Crystal, Space group, Functional, avg. Bader vol. (Fe) [Å3], avg. Bader vol. (Al) [Å3]
tetragonal AlFe2, I4/mmm, DFT (r2SCAN), 14.5, 8.1